Simulation summary

formula  space group  method  result
Pu3O5N  C2/c  r2SCAN+U  hull distance 90 meV/atom; DOS(EF) 0.03 per eV per atom; bare electronic specific heat coefficient γ 0.63 mJ/(mol K²); crystallographic density Dx 11.69 g/cc; Fermi-level DOS including spin-orbit effects 0.016 per eV per atom
TiRuSi  P-62m  PBEsol+DMFT  electronic heat capacity coefficient 4.986 mJ/(mol K²)